With DD-r2SCANH, we obtain for TiO2-II [Pbcn] (-1.5% biaxial strain in the (001) plane, other dimensions held) a calculated minimum direct energy gap of 4.439 eV. Experimentally, unstrained TiO2 (anatase, I41/amd) has a smallest direct gap of 3.5 eV. With PBEsol+D3(BJ), we obtain for Ca2GeSb2 [#36] (remark: doubtful: the gap is so narrow that the bands may be crossed or inverted) a calculated minimum direct energy gap of 0.271 eV. With HSE06+D3(BJ), we obtain for ZrSn2Se6 [#148] (-3.6% (0001) biaxial strain, out-of-plane dimension fixed) a calculated minimum direct energy gap of 1.233 eV, a strain-induced change in total energy of 29.82 meV atom⁻¹ and an average in-plane stress (tensile positive) of -5.792 GPa. Calculations on Li2LuO6I [R-3] (at 8 GPa) with HSE06 yield a calculated minimum direct energy gap of 5.473 eV. Calculations on Ga7InTe2Se6 [#156] (+2.4% (0001) biaxial strain, out-of-plane dimension fixed) with rev-vdW-DF2 (remark: doubtful: the gap is so narrow that the bands may be crossed or inverted) yield a calculated minimum direct energy gap of 0.017 eV. With HSE06+D3, we obtain for GeH3Cl [#36] (+2% (001) biaxial strain) a calculated minimum direct energy gap of 6.315 eV, a directional harmonic mean hole mass ⟨1/mh*⟩⁻¹ of 1.585 mₑ, a strain-induced change in total energy of 0.194 meV atom⁻¹ and an average in-plane stress (tensile positive) of 0.193 GPa. Calculations on Sr4Ti3O10 [I4/mmm] (+1.6% biaxial strain in the (110) plane) with revM06 yield a calculated minimum direct energy gap of 5.645 eV. With HSE06, we obtain for ZnMgSSe [#186] a calculated minimum direct energy gap of 3.110 eV. Calculations on InBa2O3Br [#129] (+1% (001) biaxial strain) with SOGGA11-X yield a calculated minimum direct energy gap of 5.600 eV. Calculations on Li6AsSb [P-6m2] with PBEsol yield a calculated minimum direct energy gap of 1.549 eV. With OFR2, we obtain for Hf4SnS10 [C2/m] a calculated minimum direct energy gap of 1.399 eV. With HSE06, we obtain for ordered Ge0.6Si0.4 [#166] (+4.5% (0001) biaxial strain, out-of-plane dimension fixed) a calculated minimum direct energy gap of 0.487 eV, a strain-induced change in total energy of 52.83 meV atom⁻¹ and an average in-plane stress (tensile positive) of 7.802 GPa. Calculations on ordered Ba0.75Ca0.25Te [#123] with LDA yield a calculated minimum direct energy gap of 1.201 eV. With rVV10, we obtain for an isolated sheet of RhBiBr6 [#5] (3-layer slab) a calculated minimum direct energy gap of 1.272 eV. Calculations on C2I4O2Pt2 [C2/c] (at 4 GPa) with r2SCAN+D3(BJ) yield a calculated minimum direct energy gap of 1.642 eV. With HSE06, we obtain for sulvanite-type NbCu3Te4 [#215] (remark: doubtful) a calculated minimum direct energy gap of 1.101 eV. Calculations on B3N2As [R32] with rVV10 yield a calculated minimum direct energy gap of 1.603 eV. Calculations on NaLaS2 [#160] with HSE06 yield a calculated minimum direct energy gap of 3.688 eV. Calculations on Na2Se [#164] with HSE06 yield a calculated minimum direct energy gap of 2.196 eV. Calculations on Al2InAsSb2(010) [#44] (19.4 Å thick layer) with HISS yield a calculated minimum direct energy gap of 1.957 eV. Calculations on AuS2Cl [#20] (-1% strain applied along the [100] axis) with r2SCAN yield a calculated minimum direct energy gap of 1.374 eV. With r2SCAN+D4, we obtain for C6Al2Cl10N2S4 [#2] a calculated minimum direct energy gap of 0.909 eV. Calculations on BaSrSTe [R3m] with DD-r2SCANH+SOC yield a calculated minimum direct energy gap of 3.402 eV. Calculations on double perovskite Ba2ScNbO6 [Fm-3m] with PBEsol yield a calculated minimum direct energy gap of 2.757 eV. Calculations on Zn2SiO4-II (at p = 7.5 GPa) with PBEsol+D3 yield a calculated minimum direct energy gap of 2.960 eV. Experimentally, Zn2SiO4 (willemite, R-3) at ambient pressure has a band gap of 5.4 eV. Calculations on Mg3Be2Se2Te3 [#160] (+2% (0001) biaxial strain) with HSE06 yield a calculated minimum direct energy gap of 2.330 eV, a directional harmonic mean hole mass ⟨1/mh*⟩⁻¹ of 0.485 mₑ, a strain-induced change in total energy of 5.481 meV atom⁻¹ and an average in-plane stress (tensile positive) of 1.645 GPa. With HSE06, we obtain for AuCNS [R3m] a calculated minimum direct energy gap of 2.728 eV. With HSE06, we obtain for ordered PtI0.5Br1.5 [#1] (-3% (001) biaxial strain, out-of-plane dimension fixed) a calculated minimum direct energy gap of 2.457 eV. With HSE06+D3(BJ), we obtain for Bi2Sb2SSeTe4 [#8] (-1% strain applied along the [001] axis) a calculated minimum direct energy gap of 0.837 eV. With DD-PBE0, we obtain for C26H18Se2 [P-1] (at 0.5 GPa) a calculated minimum direct energy gap of 3.487 eV. With N12-SX, we obtain for AgBSe2 [#9] (at p = 4 GPa) a calculated minimum direct energy gap of 1.910 eV. Calculations on PbInScBr6 [#149] with HSE06 yield a calculated minimum direct energy gap of 3.810 eV.